DFT results

r2SCAN+rVV10 gives InGdBa<sub>2</sub>Se<sub>5</sub> (space group Cmc2<sub>1</sub>) a unit-cell volume (Z = 4) of 1076 Å³.
r2SCAN+rVV10 predicts that Ba<sub>2</sub>TeF<sub>2</sub> (space group I4/mmm) has a conventional cell volume of 263.8 Å³ and a number of formula units Z of 2.
DFT-PBEsol gives MgAg<sub>7</sub> (space group P-6m2) a volume of the conventional unit cell (Z = 1) of 134.3 Å³ and a volume per atom of 16.79 Å³.
r2SCAN+U+rVV10 gives Cr<sub>9</sub>Si<sub>2</sub>O<sub>15</sub>(CH<sub>3</sub>)<sub>2</sub>(BO<sub>3</sub>) (space group P-1) a volume of the unit cell (Z = 2) of 877.8 Å³.
optB88-vdW gives GaInSSe<sub>2</sub> (space group Cc) a unit cell volume of 529.2 Å³ and a number of atoms in the cell of 20.
r2SCAN+rVV10 gives ScRb<sub>3</sub>As<sub>2</sub> (space group Ibam) a cell volume of 870.2 Å³ and a number of formula units Z of 4.
MACE-MPA-0 (machine-learned potential) predicts that Pd3Zn (space group Imm2) has a cell volume V of 121.4 Å³, a number of formula units Z of 2 and a volume per atom of 15.17 Å³.
r2SCAN+rVV10 gives Zr<sub>2</sub>PON (space group Pmma) a volume of the unit cell (20 atoms) of 287.4 Å³ and a volume per atom of 14.37 Å³.